With r²SCAN, we obtain for AlSb3Nb4O16 (P1, no. 1) a volume of the unit cell of 336.6 Å³ and a number of formula units Z of 1.
Calculations on Rb2Li2HfSe4 (C222, no. 21) with r²SCAN yield a unit cell volume (18 atoms) of 540.7 Å³ and a volume per atom of 30.04 Å³.
With r²SCAN+D3(BJ), we obtain for ordered BeI1.5Br0.5 (Cm, no. 8) a volume of the unit cell (12 atoms) of 395.5 Å³ and a volume per atom of 32.95 Å³.
Calculations on Zn3Ga4N6 (P6_3mc, no. 186) with r²SCAN yield a volume of the conventional unit cell (Z = 2) of 298.7 Å³.
With r²SCAN, we obtain for TaNi2Si3 (P-4m2, no. 115) a unit cell volume of 85.01 Å³, a number of formula units Z of 1 and a volume per atom of 14.17 Å³.
Calculations on Ba31CaTi7SiN32 (P1) with r²SCANh yield a unit cell volume (72 atoms) of 1507 Å³ and a volume per atom of 20.93 Å³.
With PBEsol+D3(BJ), we obtain for CaAg2S2 (P-3m1, no. 164) a unit cell volume (5 atoms) of 96.22 Å³ and a volume per atom of 19.24 Å³.
With r²SCAN, we obtain for CaIn2TiO6 (Pca2_1, no. 29) a unit cell volume of 487.6 Å³ and a number of atoms in the cell of 40.
With HSE, we obtain for CsRb3K2As2 (P3m1, no. 156) a unit-cell volume of 337.7 Å³ and a number of atoms in the cell of 8.
With WC, we obtain for SrMgZn2Al2 (P-3m1) a volume of the unit cell of 125.6 Å³, a number of formula units Z of 1 and a volume per atom of 20.94 Å³.
Calculations on Ga4NPAs2 (Pmm2, no. 25) with GFN1-xTB (tight binding) (remark: doubtful: it relaxed to a cell whose proportions differ from the given one's by over 8%) yield a volume of the conventional unit cell of 211.0 Å³ and a number of atoms in the cell of 8.
With r²SCAN+U, we obtain for Fe4(PO4)3(OH)3 (C2/c, no. 15) a volume of the conventional unit cell of 1062 Å³, a number of formula units Z of 4 and a volume per atom of 10.62 Å³.
Calculations on NdNiO2 (P4/mmm, no. 123) with optPBE-vdW yield a volume of the unit cell of 50.70 Å³, a number of formula units Z of 1 and a volume per atom of 12.68 Å³.
With r²SCAN, we obtain for rutile-type CaCl2 a conventional cell volume of 171.1 Å³ and a number of atoms in the cell of 6.
With r²SCAN+rVV10, we obtain for GeTeSe (P2_1/m, no. 11) a volume of the conventional unit cell (Z = 2) of 161.5 Å³.
Calculations on TiB4 (Immm) with GGA-PBEsol yield a unit-cell volume of 84.30 Å³ and a number of atoms in the cell of 10.
Calculations on Ru2Ga (P6_3/mmc, no. 194) with MACE-MPA-0 (machine-learned potential) yield a volume of the conventional unit cell of 84.53 Å³ and a number of formula units Z of 2.
With PET-OMAD-S (machine-learned potential), we obtain for Ti5Mo4Ir (P4/mmm, no. 123) a unit cell volume of 150.8 Å³ and a number of atoms in the cell of 10.
With optB86b-vdW, we obtain for rhombohedral BiI3 (R-3) a conventional cell volume (hexagonal axes, 24 atoms) of 1024 Å³.
With r²SCAN, we obtain for CsCH3 (P6_3mc, no. 186) a cell volume V (10 atoms) of 170.7 Å³.
Calculations on Zn4Se2STe (Pm) with Stillinger-Weber (force field) yield a unit cell volume (8 atoms) of 188.7 Å³ and a volume per atom of 23.58 Å³.
With revTPSS, we obtain for Hf2VIn (P4/mmm) a volume of the conventional unit cell (Z = 1) of 76.70 Å³.
With r²SCAN+rVV10, we obtain for Ge2MoS7 (C2, no. 5) a cell volume V of 1819 Å³ and a number of atoms in the cell of 80.
With HISS, we obtain for Zr3Ti3Zn2Si (P-62m, no. 189) a unit cell volume (9 atoms) of 162.6 Å³.
With r²SCAN, we obtain for NaCuFe2Se3S (Cm, no. 8) a cell volume V of 382.7 Å³ and a number of formula units Z of 2.
Calculations on Sr6RuIr2O12 (C2/m, no. 12) with r²SCAN yield a unit cell volume (42 atoms) of 579.6 Å³.
With OFR2, we obtain for Mo5Ge3 (P6_3/mcm, no. 193) a unit cell volume of 240.5 Å³ and a number of atoms in the cell of 16.
With HSE, we obtain for MgZn4S4Te (Imm2) a unit-cell volume of 443.3 Å³ and a number of atoms in the cell of 20.
Calculations on Mg3Cd2S2Te3 (Cm, no. 8) with r²SCAN yield a unit cell volume of 592.6 Å³ and a number of formula units Z of 2.
With PBE+U, we obtain for KFeO2 (Pna2_1, no. 33) a unit cell volume of 267.8 Å³ and a number of atoms in the cell of 16.
With GGA-PBEsol, we obtain for rock-salt BaTe (Fm-3m) a conventional cell volume of 336.3 Å³, a number of formula units Z of 4 and a volume per atom of 42.03 Å³.
With PET-OMat-S (machine-learned potential), we obtain for Ti6Nb2VZn3 (Cmmm, no. 65) a cell volume (Z = 2) of 392.6 Å³.